At the PET-OMat-S (machine-learned potential) level, CsRbLi2Zn2S4 (C2, no. 5) shows a cell volume of 470.2 Å³ and a number of formula units Z of 2. According to r2SCAN+U, hexagonal Cs2NaFeF6 (R-3m) has a cell volume (hexagonal axes) of 1032 Å³ and a number of formula units Z of 6. At the r2SCAN meta-GGA level, Mn2Co3Al (Cmmm, no. 65) shows a cell volume (12 atoms) of 136.6 Å³. According to PET-OMat-S (machine-learned potential), ZrTiCoSi2 (I-4m2, no. 119) has a cell volume (Z = 2) of 152.9 Å³. At the vdW-DF-C09 level, zinc blende cadmium(II) selenide shows a cell volume (8 atoms) of 228.0 Å³. According to r2SCAN meta-GGA, CaCu4Ga6 (P-6m2, no. 187) has a cell volume (Z = 1) of 173.1 Å³ and a volume per atom of 15.74 Å³. At the r2SCAN meta-GGA level, HfAgPtPd (Pmmm, no. 47) shows a cell volume of 67.19 Å³ and a number of atoms in the cell of 4. At the PET-OMat-S (machine-learned potential) level, Na2PtO6 (R-3, no. 148) shows a cell volume (hexagonal axes, Z = 3) of 320.0 Å³ and a volume per atom of 11.85 Å³. At the DFT-LDA level, zinc blende beryllium monoxide shows a cell volume (8 atoms) of 54.13 Å³. According to r2SCAN meta-GGA, Mg4AlSn (P4/mmm, no. 123) has a cell volume (Z = 1) of 150.3 Å³. According to HSE06 hybrid DFT, Cs2PbO3 (Cmcm, no. 63) has a cell volume (Z = 4) of 544.3 Å³. At the r2SCAN+rVV10 level, BaAgP (P63/mmc) shows a cell volume of 154.3 Å³, a number of formula units Z of 2 and a volume per atom of 25.71 Å³.